Simulation summary

r2SCAN+rVV10 gives the cesium iridium sulfide CsIrS2 in No. 160 a cell volume V (hexagonal axes, 12 atoms) of 266.1 Å³ and a volume per atom of 22.17 Å³.
PET-MAD-S 1.6 (machine-learned potential) gives PdAu$_{2}$In$_{2}$Sb in P$\bar{4}$m2 a conventional cell volume (Z = 1) of 134.9 Å³ and a volume per atom of 22.48 Å³.
MACE-MPA-0 (machine-learned potential) predicts that Sc2In3YSb6 in P3m1 has a conventional cell volume of 335.9 Å³, a number of atoms in the cell of 12 and a volume per atom of 27.99 Å³.
PET-OMAD-S (machine-learned potential) predicts that GaInAs$_{2}$ in P3m1 has a unit cell volume of 102.0 Å³, a number of formula units Z of 1 and a volume per atom of 25.50 Å³.
DFT (PBEsol) gives InFeNP in Pmm2 a unit cell volume of 60.48 Å³, a number of formula units Z of 1 and a volume per atom of 15.12 Å³.
r2SCAN meta-GGA predicts that MoIr$_{3}$ in P$\bar{6}$m2 has a unit cell volume of 57.91 Å³ and a number of atoms in the cell of 4.
r2SCAN meta-GGA predicts that Ba$_{3}$TiIrO$_{7}$ in Cmcm has a unit cell volume (Z = 4) of 686.9 Å³ and a volume per atom of 14.31 Å³.
optB88-vdW predicts that Ge$_{4}$S$_{3}$Se$_{5}$ in C2 has a volume of the unit cell of 633.5 Å³ and a number of formula units Z of 2.
DFT-LDA predicts that Mn$_{2}$SSe$_{2}$ in R$\bar{3}$m has a volume of the unit cell (hexagonal axes) of 246.5 Å³ and a number of formula units Z of 3.
WC gives MgCu$_{2}$SiS$_{2}$TeSe in P1 a conventional cell volume (Z = 1) of 169.3 Å³.
DFT (PBEsol) gives B$_{6}$Ge in R$\bar{3}$m a unit cell volume (hexagonal axes) of 395.1 Å³ and a number of formula units Z of 6.
r2SCAN+D3(BJ) predicts that Sn$_{4}$S$_{6}$TeSe in Pm has a unit-cell volume of 298.7 Å³ and a number of formula units Z of 1.
DFT (PBEsol) gives VPt in Pm$\bar{3}$m a unit cell volume (Z = 1) of 29.15 Å³ and a volume per atom of 14.57 Å³.
r2SCAN meta-GGA predicts that NbPd$_{2}$Ge$_{3}$ in Pmc2$_{1}$ has a unit cell volume (Z = 2) of 196.9 Å³ and a volume per atom of 16.41 Å³.
r2SCAN meta-GGA gives Rb$_{2}$Cu$_{2}$SeTe in P$\bar{6}$m2 a cell volume V of 171.9 Å³ and a number of formula units Z of 1.
DFT-LDA gives SnGeSSe in Pm a unit-cell volume (8 atoms) of 181.7 Å³.